{"compound": "La2Rh3Ge (10-10) surface", "space_group": "P6_3/mmc", "system": "14.6 Å thick film", "method": "r2SCAN meta-GGA", "surface energy [J/m²]": 1.26}
{"compound": "La4Ni3O9", "space_group": "Cmc2_1", "method": "r2SCAN+U", "theoretical band gap [eV]": 1.90}
{"compound": "HfPd3Au2", "space_group": "Cmmm", "method": "r2SCAN meta-GGA", "shear modulus [GPa]": 65.5, "Young's modulus [GPa]": 175, "Poisson ratio": 0.33, "density [g/cm³]": 15, "hydrostatic bulk modulus [GPa]": 175, "universal anisotropy index": 0.38}
{"compound": "Ca2La3Si3O13", "space_group": "P6_3/m", "method": "r2SCAN shifted to the HSE06 gap", "theoretical onset above band gap [eV]": 0.00, "onset of direct absorption at 10 per μm [eV]": 2.13, "direct absorption at 589 nm [per μm]": 8.6, "efficiency of an ideal solar cell 0.5 μm thick by direct absorption [%]": 31.8}
{"compound": "Sr2P2O7", "space_group": "Pnma", "system": "holes", "method": "r2SCAN + SOC", "Seebeck coefficient at 300 K (doping 1e+18 per cm³) [μV/K]": 662, "Seebeck coefficient at 300 K (doping 1e+19 per cm³) [μV/K]": 464, "Seebeck coefficient at 300 K (doping 1e+20 per cm³) [μV/K]": 266, "Seebeck coefficient at 300 K (doping 1e+21 per cm³) [μV/K]": 78}
{"compound": "MgAgP", "space_group": "F-43m", "method": "r2SCAN meta-GGA", "electron Frohlich coupling": 0.178, "electron polaron binding [meV]": 6.3, "electron polaron mass [m_e]": 0.067, "hole Frohlich coupling": 0.465, "hole polaron binding [meV]": 16, "hole polaron mass [m_e]": 0.48}
{"compound": "Ti6GaSb", "space_group": "Amm2", "method": "r2SCAN meta-GGA", "formation energy [eV per atom]": -0.38}
{"compound": "CsCeS3", "space_group": "C2/m", "method": "r2SCAN+rVV10 shifted to the HSE06 gap", "refractive index at 589 nm (at 55° from a)": 1.71, "refractive index at 589 nm (at 21° from c)": 2.45, "refractive index at 589 nm (along b)": 2.65}